r²SCAN+rVV10 run on amorphous Hf85Zr15 oxide (remark: a learned potential made the glass; this method failed its lab check; its conductivities tend to be low) finished: Allen–Feldman κ at 100 K = 0.430 W/m-K, Allen–Feldman κ at 150 K = 0.601 W/m-K, Allen–Feldman κ at 200 K = 0.731 W/m-K, Allen–Feldman κ at 250 K = 0.826 W/m-K, Allen–Feldman κ at 400 K = 0.979 W/m-K, Allen–Feldman κ at 500 K = 1.03 W/m-K
r²SCAN+rVV10 run on non-crystalline HfO₂-TeO₂ (molar ratio 88:12) (remark: a learned potential made the glass; this method failed its lab check; its conductivities tend to be low) finished: Allen–Feldman κ at 100 K = 0.384 W/m-K, Allen–Feldman κ at 150 K = 0.528 W/m-K, Allen–Feldman κ at 200 K = 0.639 W/m-K, Allen–Feldman κ at 250 K = 0.720 W/m-K, Allen–Feldman κ at 400 K = 0.854 W/m-K, Allen–Feldman κ at 500 K = 0.895 W/m-K
r²SCAN+rVV10 run on non-crystalline Se₅₁Sb₂₃As₁₇P₉ (remark: a learned potential made the glass; this method failed its lab check; its conductivities tend to be low) finished: Allen–Feldman κ at 100 K = 0.145 W/m-K, Allen–Feldman κ at 150 K = 0.154 W/m-K, Allen–Feldman κ at 200 K = 0.157 W/m-K, Allen–Feldman κ at 250 K = 0.159 W/m-K, Allen–Feldman κ at 400 K = 0.161 W/m-K, Allen–Feldman κ at 500 K = 0.161 W/m-K
r²SCAN+rVV10 run on non-crystalline In₂O₃-SiO₂ (molar ratio 83.5:16.5) (remark: a learned potential made the glass; this method failed its lab check; its conductivities tend to be low) finished: Allen–Feldman κ at 600 K = 0.836 W/m-K
r²SCAN+rVV10 run on non-crystalline Al₂O₃–La₂O₃–CaO (51.7 mol% Al₂O₃, 20.7 mol% La₂O₃, 27.6 mol% CaO) (remark: a learned potential made the glass; this method failed its lab check; its conductivities tend to be low) finished: Allen–Feldman κ at 600 K = 1.04 W/m-K
r²SCAN+rVV10 run on amorphous C61B39 at 3.122 g/cm³ (remark: a learned potential made the glass; the glass is under strong stress; this method failed its lab check; its conductivities tend to be low) finished: Allen–Feldman κ at 600 K = 3.18 W/m-K
r²SCAN+rVV10 run on non-crystalline Al₂O₃-Sc₂O₃-La₂O₃ (molar ratio 80:12:8) (remark: a learned potential made the glass; this method failed its lab check; its conductivities tend to be low) finished: Allen–Feldman κ at 600 K = 1.48 W/m-K
r²SCAN+rVV10 run on amorphous B42Si29H16N13 at 2.162 g/cm³ (remark: a learned potential made the glass; this method failed its lab check; its conductivities tend to be low) finished: Allen–Feldman κ at 100 K = 0.368 W/m-K, Allen–Feldman κ at 150 K = 0.531 W/m-K, Allen–Feldman κ at 200 K = 0.639 W/m-K, Allen–Feldman κ at 250 K = 0.712 W/m-K, Allen–Feldman κ at 400 K = 0.825 W/m-K, Allen–Feldman κ at 500 K = 0.859 W/m-K
r²SCAN+rVV10 run on non-crystalline B₆₂N₂₉C₉ (mass density 3.236 g cm⁻³) (remark: a learned potential made the glass; the glass is under strong stress; this method failed its lab check; its conductivities tend to be low) finished: Allen–Feldman κ at 100 K = 0.510 W/m-K, Allen–Feldman κ at 150 K = 1.01 W/m-K, Allen–Feldman κ at 200 K = 1.52 W/m-K, Allen–Feldman κ at 250 K = 1.97 W/m-K, Allen–Feldman κ at 400 K = 2.91 W/m-K, Allen–Feldman κ at 500 K = 3.27 W/m-K
r²SCAN+rVV10 run on amorphous Ga70Ge30 oxide (remark: a learned potential made the glass; this method failed its lab check; its conductivities tend to be low) finished: Allen–Feldman κ at 600 K = 0.899 W/m-K
r²SCAN+rVV10 run on amorphous In55Si25Al13Zn7 oxide (remark: a learned potential made the glass; this method failed its lab check; its conductivities tend to be low) finished: Allen–Feldman κ at 600 K = 0.760 W/m-K
r²SCAN+rVV10 run on non-crystalline Sb₅₇S₄₃ (remark: a learned potential made the glass; this method failed its lab check; its conductivities tend to be low) finished: Allen–Feldman κ at 600 K = 0.183 W/m-K
r²SCAN+rVV10 run on non-crystalline SiO₂–B₂O₃–Al₂O₃ (75 mol% SiO₂, 16.2 mol% B₂O₃, 8.8 mol% Al₂O₃) (remark: a learned potential made the glass; this method failed its lab check; its conductivities tend to be low) finished: Allen–Feldman κ at 600 K = 0.971 W/m-K
r²SCAN+rVV10 run on non-crystalline SiO₂–SrO–ZrO₂–Al₂O₃ (58.8 mol% SiO₂, 22.7 mol% SrO, 15.5 mol% ZrO₂, 3.1 mol% Al₂O₃) (remark: a learned potential made the glass; this method failed its lab check; its conductivities tend to be low) finished: Allen–Feldman κ at 100 K = 0.379 W/m-K, Allen–Feldman κ at 150 K = 0.498 W/m-K, Allen–Feldman κ at 200 K = 0.578 W/m-K, Allen–Feldman κ at 250 K = 0.636 W/m-K, Allen–Feldman κ at 400 K = 0.739 W/m-K, Allen–Feldman κ at 500 K = 0.776 W/m-K
r²SCAN+rVV10 run on non-crystalline Se₅₅Ge₂₅Sb₂₀ (remark: a learned potential made the glass; this method failed its lab check; its conductivities tend to be low) finished: Allen–Feldman κ at 600 K = 0.158 W/m-K
r²SCAN+rVV10 run on non-crystalline TiO₂–Ta₂O₅–GeO₂–Nb₂O₅ (58 mol% TiO₂, 13.6 mol% Ta₂O₅, 23.7 mol% GeO₂, 4.7 mol% Nb₂O₅) (remark: a learned potential made the glass; this method failed its lab check; its conductivities tend to be low) finished: Allen–Feldman κ at 600 K = 0.994 W/m-K
r²SCAN+rVV10 run on non-crystalline In₂O₃–ZnO–HfO₂ (23.5 mol% In₂O₃, 42 mol% ZnO, 34.6 mol% HfO₂) (remark: a learned potential made the glass; this method failed its lab check; its conductivities tend to be low) finished: Allen–Feldman κ at 100 K = 0.436 W/m-K, Allen–Feldman κ at 150 K = 0.580 W/m-K, Allen–Feldman κ at 200 K = 0.682 W/m-K, Allen–Feldman κ at 250 K = 0.753 W/m-K, Allen–Feldman κ at 400 K = 0.861 W/m-K, Allen–Feldman κ at 500 K = 0.893 W/m-K
r²SCAN+rVV10 run on non-crystalline La₂O₃–Al₂O₃–Ta₂O₅ (55 mol% La₂O₃, 40 mol% Al₂O₃, 5 mol% Ta₂O₅) (remark: a learned potential made the glass; this method failed its lab check; its conductivities tend to be low) finished: Allen–Feldman κ at 100 K = 0.400 W/m-K, Allen–Feldman κ at 150 K = 0.544 W/m-K, Allen–Feldman κ at 200 K = 0.644 W/m-K, Allen–Feldman κ at 250 K = 0.712 W/m-K, Allen–Feldman κ at 400 K = 0.819 W/m-K, Allen–Feldman κ at 500 K = 0.851 W/m-K
r²SCAN+rVV10 run on non-crystalline La₀.₅Zr₀.₅O₁.₀₇N₀.₄₆ (remark: a learned potential made the glass; this method failed its lab check; its conductivities tend to be low) finished: Allen–Feldman κ at 600 K = 0.868 W/m-K
r²SCAN+rVV10 run on amorphous Sn66Ga34 oxide (remark: a learned potential made the glass; this method failed its lab check; its conductivities tend to be low) finished: Allen–Feldman κ at 600 K = 0.929 W/m-K
r²SCAN+rVV10 run on amorphous Si92Sr8 oxide (remark: a learned potential made the glass; this method failed its lab check; its conductivities tend to be low) finished: Allen–Feldman κ at 100 K = 0.444 W/m-K, Allen–Feldman κ at 150 K = 0.613 W/m-K, Allen–Feldman κ at 200 K = 0.731 W/m-K, Allen–Feldman κ at 250 K = 0.817 W/m-K, Allen–Feldman κ at 400 K = 0.973 W/m-K, Allen–Feldman κ at 500 K = 1.03 W/m-K
r²SCAN+rVV10 run on non-crystalline Ge₁₀Te₉₀ (remark: a learned potential made the glass; this method failed its lab check; its conductivities tend to be low) finished: Allen–Feldman κ at 600 K = 0.132 W/m-K
r²SCAN+rVV10 run on non-crystalline SiO₂-P₂O₅ (molar ratio 86.4:13.6) (remark: a learned potential made the glass; this method failed its lab check; its conductivities tend to be low) finished: Allen–Feldman κ at 100 K = 0.460 W/m-K, Allen–Feldman κ at 150 K = 0.636 W/m-K, Allen–Feldman κ at 200 K = 0.759 W/m-K, Allen–Feldman κ at 250 K = 0.849 W/m-K, Allen–Feldman κ at 400 K = 1.01 W/m-K, Allen–Feldman κ at 500 K = 1.07 W/m-K
r²SCAN+rVV10 run on non-crystalline C₂₂Si₇₈ (mass density 2.515 g cm⁻³) (remark: a learned potential made the glass; this method failed its lab check; its conductivities tend to be low) finished: Allen–Feldman κ at 600 K = 0.846 W/m-K